Simulation summary

crystal	space group	case	functional	remark	result
HfPtSi (hafnium platinum silicide)	Pnma	hole-type charge carriers	r²SCAN + spin-orbit coupling	The undoped crystal's own electrons and holes change the coefficient by 10 μV/K or more up to 10²⁰ per cm³ at 300 K, up to 10²¹ at 600 K and up to 10²¹ at 900 K, and the second set's often at heavier doping and lower temperature too. Those values, of which some even have their sign reversed, hang on the overlap, and on giving electrons and holes the same relaxation time. HSE06 gives these bands no gap	thermopower at 300 K for a doping level of 1e+18 cm⁻³ -5 μV K⁻¹; thermopower at 300 K for a doping level of 1e+19 cm⁻³ -3 μV K⁻¹; thermopower at 300 K for a doping level of 1e+20 cm⁻³ 20 μV K⁻¹; thermopower at 300 K for a doping level of 1e+21 cm⁻³ 55 μV K⁻¹
Mg3ZnO4	R-3m	electrons	r²SCAN + spin-orbit coupling	-	thermopower at 300 K for a doping level of 1e+18 cm⁻³ -367 μV K⁻¹; thermopower at 300 K for a doping level of 1e+19 cm⁻³ -180 μV K⁻¹; thermopower at 300 K for a doping level of 1e+20 cm⁻³ -53 μV K⁻¹